First-principles data

Task: estimate the GGA-PBEsol result for Pb4Zr2Sb2O13 (space group Imm2).
Answer: unit cell volume 607.8 Å³ and number of formula units Z 2

Q: What does r2SCAN meta-GGA give for MgZn5S2Se4 (space group Cm)?
A: The unit cell volume (24 atoms) is 533.1 Å³.